DFT results

r2SCAN + spin-orbit coupling gives electron carriers in BaMg₂P₂ in P3̄m1 a Seebeck coefficient at 600 K and a carrier concentration of 1e+18 cm⁻³ of -620 uV/K, a Seebeck coefficient at 600 K and a carrier concentration of 1e+19 cm⁻³ of -423 uV/K, a Seebeck coefficient at 600 K and a carrier concentration of 1e+20 cm⁻³ of -231 uV/K and a Seebeck coefficient at 600 K and a carrier concentration of 1e+21 cm⁻³ of -80 uV/K.